DFT results

Task: estimate the r2SCAN result for Pd4Pt5Ga4 (I4/m).
Answer: stiffness matrix element C16 -4.8 GPa

Task: estimate the r2SCAN result for VNi4Ga (C2/m).
Answer: stiffness matrix element C44 104 GPa, stiffness matrix element C55 71.8 GPa, stiffness matrix element C66 128 GPa, stiffness matrix element C15 29.3 GPa, stiffness matrix element C25 0.6 GPa and stiffness matrix element C35 -29.6 GPa